GeSbTe$_3$ [R$\bar{3}$]
functional: HSE06 + SOC
undoped Seebeck coefficient α at 300 K (scattering rate ∝ DOS): -576 μV K⁻¹
undoped Seebeck coefficient α at 600 K (scattering rate ∝ DOS): -293 μV K⁻¹
undoped Seebeck coefficient α at 900 K (scattering rate ∝ DOS): -201 μV K⁻¹

B$_6$Ba [Pm$\bar{3}$m]
functional: r2SCAN + SOC
remark: The undoped crystal's own electrons and holes change the coefficient by 10 μV/K or more up to 10¹⁹ per cm³ at 300 K, up to 10²⁰ at 600 K and up to 10²⁰ at 900 K, and the second set's often at heavier doping and lower temperature too. Those values, of which some even have their sign reversed, hang on the gap, and on giving electrons and holes the same relaxation time. r2SCAN usually makes a gap too narrow. HSE06 gives these bands a gap of 0.40 eV
undoped Seebeck coefficient α at 300 K (scattering rate ∝ DOS): -80 μV K⁻¹
undoped Seebeck coefficient α at 600 K (scattering rate ∝ DOS): -90 μV K⁻¹
undoped Seebeck coefficient α at 900 K (scattering rate ∝ DOS): -97 μV K⁻¹

monoclinic AgS$_2$Sb [C2/c]
functional: r2SCAN + SOC
undoped Seebeck coefficient α at 900 K (scattering rate ∝ DOS): -775 μV K⁻¹

CuGaSTe [Cc]
functional: HSE06 + SOC
undoped Seebeck coefficient α at 900 K (scattering rate ∝ DOS): -856 μV K⁻¹

AgSe$_4$Sn$_2$Y [P2/m]
functional: HSE06 + SOC
undoped Seebeck coefficient α at 600 K (scattering rate ∝ DOS): -410 μV K⁻¹
undoped Seebeck coefficient α at 900 K (scattering rate ∝ DOS): -137 μV K⁻¹

HfMg$_2$N$_4$Ti [P2/m]
functional: HSE06 + SOC
undoped Seebeck coefficient α at 900 K (scattering rate ∝ DOS): -323 μV K⁻¹

WTe2 [P-6m2]
functional: r2SCAN + SOC
remark: The undoped crystal's own electrons and holes change the coefficient by 10 μV/K or more up to 10¹⁹ per cm³ at 900 K, and the second set's often at heavier doping and lower temperature too. Those values hang on the gap, and on giving electrons and holes the same relaxation time. r2SCAN usually makes a gap too narrow. HSE06 gives these bands a gap of 0.97 eV
undoped Seebeck coefficient α at 600 K (scattering rate ∝ DOS): 384 μV K⁻¹
undoped Seebeck coefficient α at 900 K (scattering rate ∝ DOS): 226 μV K⁻¹

HgSe$_2$Zn [P$\bar{4}$m2]
functional: r2SCAN + SOC
remark: The undoped crystal's own electrons and holes change the coefficient by 10 μV/K or more up to 10¹⁸ per cm³ at 600 K and up to 10¹⁹ at 900 K, and the second set's often at heavier doping and lower temperature too. Those values, of which some even have their sign reversed, hang on the gap, and on giving electrons and holes the same relaxation time. r2SCAN usually makes a gap too narrow. HSE06 gives these bands a gap of 0.79 eV
undoped Seebeck coefficient α at 300 K (scattering rate ∝ DOS): -511 μV K⁻¹
undoped Seebeck coefficient α at 600 K (scattering rate ∝ DOS): -242 μV K⁻¹
undoped Seebeck coefficient α at 900 K (scattering rate ∝ DOS): -157 μV K⁻¹